Computed values

formula; symmetry; system; method; remark; result
Y2PS; P4/mmm; -; r²SCAN; -; "free-carrier plasma frequency 5.00 eV; RMS Fermi velocity 8.54 ×10⁵ m/s; interconnect figure of merit ρλ 17.2 ×10⁻¹⁶ Ω m²; minimum plasma energy ħω_p 4.92 eV; largest principal value of ωp 5.16 eV; ρλ along the most favorable axis 16.8 ×10⁻¹⁶ Ω m²"
ScMnFeGe₂; #119; -; r²SCAN; -; net magnetic moment μ 1.03 μB/atom
ScHfFeCo; #99; -; r²SCAN; -; "ε2^inter(3 eV) 20; ε2^inter(5 eV) 11"
amorphous Al₀.₇₉Zr₀.₂₁O₁.₀₇N₀.₃₅₇; -; -; r2SCAN+rVV10; a learned potential made the glass; "Cahill minimum lattice thermal conductivity at 300 K 1.4 W m⁻¹ K⁻¹; high-temperature limit of the Cahill-Pohl minimum thermal conductivity 1.8 W m⁻¹ K⁻¹; compressional wave velocity 7.78 km s⁻¹; shear wave velocity 4.24 km s⁻¹"
CaMgGe; #189; hole carriers; r2SCAN + SOC; The undoped crystal's own electrons and holes change the coefficient by 10 μV/K or more up to 10¹⁸ per cm³ at 300 K, up to 10¹⁹ at 600 K and up to 10²⁰ at 900 K, and the second set's often at heavier doping and lower temperature too. Those values, of which some even have their sign reversed, hang on the gap, and on giving electrons and holes the same relaxation time. r2SCAN usually makes a gap too narrow. HSE06 gives these bands a gap of 0.24 eV; "Seebeck coefficient at 600 K and a carrier concentration of 1e+18 cm⁻³ -28 uV/K; Seebeck coefficient at 600 K and a carrier concentration of 1e+19 cm⁻³ 150 uV/K; Seebeck coefficient at 600 K and a carrier concentration of 1e+20 cm⁻³ 130 uV/K; Seebeck coefficient at 600 K and a carrier concentration of 1e+21 cm⁻³ 66 uV/K"
V₆WGe; #200; -; r²SCAN; -; "cell parameter a 4.787 Å; theoretical density 8.511 g/cm3; mean NN distance 2.442 Å"
ZrPtSn; F-43m; (100) surface; r²SCAN; -; surface energy γ 1.94 J m-2
YRuIn₅; #123; -; r²SCAN; -; "free-carrier plasma frequency 4.37 eV; RMS Fermi velocity 6.60 ×10⁵ m/s; interconnect figure of merit ρλ 17.8 ×10⁻¹⁶ Ω m²; minimum plasma energy ħω_p 4.08 eV; largest principal value of ωp 4.50 eV; ρλ along the most favorable axis 16.4 ×10⁻¹⁶ Ω m²"
PtTiO₄; #109; at a temperature of 600 K; r²SCAN; -; "third-order anharmonic force in classically sampled thermal configurations as a percent of the harmonic force 19; percentage of the inverse lifetime of heat-carrying phonons due to four-phonon collisions 11; coherence contribution to lattice thermal conductivity in percent 12"
VFeSb; P63/mmc; +3% uniaxial strain along [1-100], other dimensions held; optB86b-vdW; -; calculated band gap Eg 0.00 eV
YNbGe; #129; -; r²SCAN; -; "CIELAB lightness 75; CIELAB red-green coordinate a* 0.00; yellowness (b*) -5; C* (CIELAB color) 5"
PaNpO₄; #123; -; r²SCAN; -; "spontaneous magnetization 0.57 T; DOS spin polarization at EF 96 %"
Ga5V4O16(PO4)·H2O; P1; -; a fit to the RPA's screening (on r2SCAN's bands); -; range-separation parameter 1.20 Å⁻¹
Mg₂ZnO₃; #164; magnesium-site vacancy, under the most favorable growth conditions for the defect; r2SCAN with HSE06 band edges; -; defect formation enthalpy with the Fermi energy at midgap 1.05 eV
MgGa2SSe3; P1; +1% uniaxial strain along [001]; HSE06; doubtful: two programs disagree under PBEsol; shortest Ga nearest-neighbour distance 2.299 Å
Dy₂O₂(CO₃); #63; -; r2SCAN (on a learned potential's structures, which DFT didn't relax again where its forces were small, with any size correction from that potential's own relaxations); -; copper interstitial migration energy along the most favorable pathway 1.05 eV